First-principles data

We ran r2SCAN+SOC on TaZr4C5 (I4/m, tetragonal) and found that its density of states N(E) averaged over approximately E_F ± 0.2 eV is 0.181 states/eV per atom.

We ran vdW-DF-cx on Bi3Sc4Se (Cmmm, orthorhombic) (at p = 4.5 GPa) and found that its density of states N(E) averaged over approximately E_F ± 0.2 eV is 0.370 states/eV per atom.